Computed values

| Crystal | Symmetry | Functional | ω_p [eV] | Fermi velocity v_F (rms) [×10⁵ m/s] | ρ_0λ product [×10⁻¹⁶ Ω m²] | Plasma frequency along the direction where it is lowest [eV] | Largest intraband plasma frequency [eV] | Resistivity × MFP along the best axis [×10⁻¹⁶ Ω m²] |
|---|---|---|---|---|---|---|---|---|
| La2ScPt3Al4 | P-4m2 | DFT-r2SCAN | 3.81 | 4.14 | 15.1 | 1.82 | 4.49 | 11.1 |
| Ti2CP | P6_3/mmc | DFT-r2SCAN | 4.24 | 3.67 | 10.8 | 3.45 | 4.59 | 9.37 |